First-principles data

With HSE06@PBE, we obtain for rhombohedral AgNCO (R3m) (same cell size and shape as NaNCO) a theoretical electronic band gap of 3.31 eV. With hybrid DFT (HSE06), we obtain for ZnSiAsP (I212121) a theoretical electronic band gap of 1.79 eV.